Computed values

C13H12AgN3S2 (P-1) was studied in HSE06 hybrid DFT, where its calculated least direct gap equals 3.60 eV and its calculated band gap with spin-orbit coupling equals 3.47 eV.